DFT results

| compound | symmetry | system | functional | result |
|---|---|---|---|---|
| ZnBeF4 | Cmcm, no. 63 | - | HSE | calculated direct band gap 7.98 eV |
| TaS2 | R-3m, no. 166 | - | LDA | lowest optical phonon frequency at Γ (imaginary shown as negative) 229.2 cm⁻¹ |
| BaSb2F12 | P-1, no. 2 | point defect H_i, in the growth that favours it most | r²SCAN+rVV10 with HSE06 band edges | formation energy with the Fermi level at midgap -0.21 eV |
| RbMnP | P4/nmm, no. 129 | at 600 K | r²SCAN+rVV10 | median vg of heat-carrying phonons along the κ_max direction 1.8 km s⁻¹; median τph (heat carriers, highest-κ direction) 9.2 ps |